First-principles data

Formula  Symmetry  Case  Method  Remark  Result
Ba2BiHfO6  I4/m  -  r²SCAN  -  plasma energy 2.58 eV; r.m.s. Fermi speed 3.99 ×10⁵ m/s; resistivity–mean free path product (ρλ) 30.1 ×10⁻¹⁶ Ω m²; min. plasma freq. 2.48 eV; ωp,max 2.76 eV; resistivity scaling figure of merit ρλ for the best axis 26.3 ×10⁻¹⁶ Ω m²
TlCaMnBr6  P-3  -  r2SCAN+U+rVV10 shifted to the HSE06 gap  -  long-wavelength refractive index 2.39; high-frequency dielectric constant ε∞ 5.69; RI at 589 nm 1.75; Δn(λ → ∞) 0.105; double refraction for 589 nm light 0.444; threshold energy for direct absorption of 1 per micrometer 1.09 eV
amorphous Si₀.₆₆Al₀.₃₄O₁.₅₄₄N₀.₁₉₁  -  -  r2SCAN+rVV10  a learned potential made the glass; this method failed its lab check; its conductivities tend to be low  Allen–Feldman κ at 100 K 0.449 W/(m K); Allen–Feldman κ at 150 K 0.651 W/(m K); Allen–Feldman κ at 200 K 0.797 W/(m K); Allen–Feldman κ at 250 K 0.904 W/(m K); Allen–Feldman κ at 400 K 1.09 W/(m K); Allen–Feldman κ at 500 K 1.16 W/(m K)
Ba₂ScMoO₆  P4₂/mnm  -  r2SCAN+U  -  E_f -3.1 eV/atom
TiS  P-6m2  electrons  r2SCAN + SOC  The undoped crystal's own electrons and holes change the coefficient by 10 μV/K or more up to 10²¹ per cm³ at 300 K, up to 10²¹ at 600 K and up to 10²¹ at 900 K, and the second set's often at heavier doping and lower temperature too. Those values, of which some even have their sign reversed, hang on the overlap, and on giving electrons and holes the same relaxation time. r2SCAN can close a real gap. HSE06 gives these bands no gap  S at carrier concentration 1e+18 cm⁻³ and T = 600 K 28 μV K⁻¹; S at carrier concentration 1e+19 cm⁻³ and T = 600 K 27 μV K⁻¹; S at carrier concentration 1e+20 cm⁻³ and T = 600 K 24 μV K⁻¹; S at carrier concentration 1e+21 cm⁻³ and T = 600 K -15 μV K⁻¹
Sr₄CoHfO₈  Cmmm  -  r2SCAN+U  -  mean combined spin moment of each Co atom and the polarization it induces 1 μ_B
Ca₃Ag₄Al₇  C2/m  (100) surface plane  r²SCAN  -  work function Φ 3.4 eV
KNi₂In₉  P6/mmm  -  r²SCAN  -  C11 89.7 GPa; C12 42.1 GPa; C13 26.5 GPa; C33 89.9 GPa; C44 21.8 GPa